{"compound": "trigonal intermetallic CoAg₄Cu₃", "space_group": "P3m1", "method": "PBEsol+DMFT", "electronic specific heat coefficient [mJ/(mol K²)]": 82.24}